DFT results

We ran HSE12s on BaAu5 [F-43m, no. 216] and found that its cell volume V is 520.8 Å³ and its number of atoms in the cell is 24. We ran DFT-r2SCAN on SrRuS3 [Pnma, no. 62] (remark: doubtful) and found that its cell volume V (20 atoms) is 405.4 Å³. When Ca5Sn2Sb [I4/mcm, no. 140] is calculated with DFT-r2SCAN, the cell volume V (Z = 4) is 998.1 Å³. When Y2Cu2O5 [C2/m, no. 12] is calculated with MACE-MPA-0 (machine-learned potential), the cell volume V is 227.4 Å³, the number of formula units Z is 2 and the volume per atom is 12.63 Å³. We ran PET-OMAD-S (machine-learned potential) on NbIrCuAl [P4/nmm, no. 129] and found that its cell volume V (Z = 2) is 113.2 Å³. We ran DFT-r2SCAN on lithium superoxide [Immm, no. 71] and found that its cell volume V is 108.4 Å³ and its number of formula units Z is 4. We ran vdW-DF-C09 on Ca2IrH5 [I4mm] and found that its cell volume V (Z = 2) is 182.4 Å³. When ZrBe2C2 [P-3m1, no. 164] is calculated with DFT-r2SCAN, the cell volume V is 47.10 Å³ and the number of atoms in the cell is 5.